Within rSCAN, rhombohedral sodium yttrium sulfide (NaYS₂) [R3m] (remark: doubtful: it includes the strain energy of another functional's geometry) is found to have a heat of formation of -2.11 eV/atom.

orthorhombic Ag₂AuNi₅ [Fmm2] was studied in GGA-PBEsol, where its heat of formation equals 0.22 eV/atom.

trigonal AgMgCl₃ [P3̄1m] was studied in DFT-LDA (remark: doubtful: it includes the strain energy of another functional's geometry), where its heat of formation equals -1.43 eV/atom.

rhombohedral Zn₂In [R3̄m] was studied in r2SCAN+SOC, where its heat of formation equals 0.16 eV/atom.

cubic BePd₂Ti [Fm3̄m] was studied in r2SCAN meta-GGA, where its heat of formation equals -0.50 eV/atom.

Within MACE-MPA-0 (machine-learned potential), orthorhombic AgRbH₂Cl₄ [I222] is found to have a heat of formation of -1.00 eV/atom.

Within r2SCAN meta-GGA, tetragonal BiSn₃Ni₁₂ [P4/mmm] is found to have a heat of formation of -0.04 eV/atom.

Within BLYP, tetragonal PbMgLi₂S₄ [I4̄] is found to have a heat of formation of -1.05 eV/atom.

SC16 gallium(III) arsenide was studied in PET-OMAD-S (machine-learned potential), where its heat of formation equals -0.19 eV/atom. As measured, GaAs (F-43m) has a formation enthalpy of -17 kcal/mol (298 K).

Zr2Ti2PbSn [I4mm] was studied in GGA-PBEsol, where its heat of formation equals -0.36 eV/atom.

NbV2Se2S4 [P3m1] was studied in r2SCAN+rVV10, where its heat of formation equals -0.98 eV/atom.

orthorhombic Ga₁₀CoLa₃ [Pmmm] was studied in r2SCAN meta-GGA, where its heat of formation equals -0.61 eV/atom.